Simulation summary

The Mg_Si–v_Si complex in 4H-silicon carbide was studied in r2SCAN meta-GGA (remark: Mg_Si–v_Si can rearrange into a lower defect; v_Si can rearrange into a lower defect), where its binding energy (positive if they attract) (Mg_Si(+1) + v_Si(0) → Mg_Si–v_Si(+1)) equals 0.65 eV.
Experimentally, Fe3O4 (magnetite, Fd-3m) has a density of 5.17 g/cm³ (specific gravity). Within r²SCAN+U, Fe3O4 (Imma) is found to have a density of 5.11 g/cm³.